Calculated properties

Within PBEsol, AlB2-type TaB2 (P6/mmm) (-1% biaxial strain in the (11-20) plane) is found to have a lowest optical phonon at the zone centre (negative if imaginary) of 415.0 cm⁻¹, an electron-phonon coupling constant λ of 0.809 and an electrons' mean free path at 300 K of 7.284 nm.
BrHgMgSb (No. 160) was studied in PET-OMat-S (machine-learned potential) (remark: without LO-TO splitting), where its top optical phonon equals 255 cm⁻¹.
Within PBEsol, CuAu-ordered GaInP<sub>2</sub> (No. 115) is found to have a transverse speed of sound in a polycrystal of 2.978 km/s and an elastic Debye temperature of 348.7 K.
HfLaN<sub>2</sub> (No. 166) was studied in r2SCAN, where its calculated band gap equals 0.00 eV.
Ti6IrPb (Pm-3) was studied in r2SCAN, where its net moment equals 0.00 μB per atom.
Within PBEsol, HfN<sub>3</sub>NbZr (No. 156) is found to have an energy of formation of -1.73 eV per atom.
Li2NiMnO4 (P2) (transition: Curie) was studied in PBE force theorem, where its Curie-Weiss temperature by the force theorem equals -83 K.
Within r²SCAN+rVV10, Co2(CN2)3 (C2/m) is found to have a density of 3.76 g/cm³, an energy above competing phases of 199 meV/atom and a cohesive energy of 5.45 eV/atom.
CrRhSb (No. 62) was studied in r2SCAN, where its net moment equals 0.00 μB per atom.
InS (Pnnm) (+1.2% biaxial strain in the (100) plane) was studied in PBE, where its hole mass (harmonic mean over directions) equals 0.607 m_e, its energy relative to the unstrained cell equals 1.244 meV/atom and its mean in-plane stress, positive in tension equals 0.632 GPa.
Within r2SCAN, La<sub>4</sub>Ni<sub>7</sub>Sn<sub>8</sub> (No. 111) is found to have a net moment of 0.00 μB per atom.
Within r2SCAN, Rb2Ti2O5 (C2/m) is found to have a density of 3.85 g/cm³, an energy above competing phases of -12 meV/atom and a cohesive energy of 5.69 eV/atom.